Calculated properties

orthorhombic CI₄ (Fdd2)
functional: rev-vdW-DF2
unit cell volume: 1509 Å³
number of formula units Z: 8

rhombohedral Sr₄Pt₂Pd (R-3m)
functional: PET-OMat-S (machine-learned potential)
cell volume V (hexagonal axes, Z = 3): 611.2 Å³

NaAlCr4O8 (F-43m)
functional: r2SCAN+U
unit cell volume: 582.4 Å³
number of atoms in the cell: 56
volume per atom: 10.40 Å³

hexagonal BaPdP (P-6m2)
functional: DFT-r2SCAN
unit-cell volume (Z = 1): 73.23 Å³

Cs4MgF6 (R-3c)
functional: r2SCAN+rVV10
volume of the unit cell (hexagonal axes): 1417 Å³
number of atoms in the cell: 66

tetragonal LaYAl₂O₆ (P4/mmm)
functional: DFT-r2SCAN
unit cell volume: 104.1 Å³
number of formula units Z: 1

Li2SnGeS4 (I-42m)
functional: DFT-r2SCAN
cell volume V: 326.7 Å³
number of formula units Z: 2

monoclinic Pb₄S₂SeTe (C2/m)
functional: MACE-MPA-0 (machine-learned potential)
volume of the unit cell: 480.0 Å³
number of formula units Z: 2